Formula & Symmetry & System & Theory & WF [eV] \\
\hline
Ni3Te2Se4 & C2/m & (201) surface, ending in half a plane of Se over Se & r2SCAN & 5.15 \\
CrPdTeO$_{6}$(001) & P4$_{2}$nm & terminated by PdO$_{2}$ over Te & r2SCAN & 5.40 \\
A15 AuNb$_{3}$(111) & - & - & r2SCAN & 3.95 \\
AlTa$_{4}$GeC$_{2}$(10$\bar{1}$1) & P$\bar{6}$m2 & terminated by a half-occupied layer of C over Ge & r2SCAN & 4.18 \\
Nb$_{3}$SiC(001) & Cmcm & terminated by NbSi over Nb & r2SCAN & 3.89 \\
full-Heusler AlVFe$_{2}$(110) & - & terminated by AlVFe2 over AlVFe2 & r2SCAN & 4.78 \\
TiHf$_{2}$S$_{5}$Se & - & Sb substituting for Hf (SbHf) (next to 6 S) in a sheet, x_Sb = 25% & LAK & 5.97 \\
Al$_{3}$RhY$_{10}$(0001) & P6$_{3}$/mmc & terminated by Y over 3 Y & r2SCAN & 3.12 \\